Computed values

Crystal & Symmetry & System & Functional & Refractive index n at 589 nm (below the direct band gap) & Double refraction at 589 nm (if that is longer than the direct-gap wavelength) \\
\hline
AlHS$_2$ & Cc & gap: HSE06, wavelength: 589, thickness: 500 & r²SCAN with independent particles and HSE06's gap, at 589 nm & 2.08 & 0.129 \\